Simulation summary

| Crystal | Space group | Theory | Energy above hull (E_hull) [meV per atom] | Cohesive energy Ec [eV/atom] | Electronic density of states at the Fermi level N(EF) [per eV per atom] | Bare electronic specific heat coefficient γ [mJ/(mol K²)] | Theoretical density [g cm⁻³] | Heat of formation with spin-orbit effects included [eV/atom] |
|---|---|---|---|---|---|---|---|---|
| Zr2Ti2SbAs | I4mm | r2SCAN | 21 | 5.25 | 0.52 | 7.32 | 6.87 | -0.893 |